DFT results

Cd2ZnTe3 [Cc, no. 9] by r2SCAN+rVV10 → Te 5p orbital occupancy per atom 5.1, VBM-referenced center of mass of the occupied Te 5p partial DOS -2.14 eV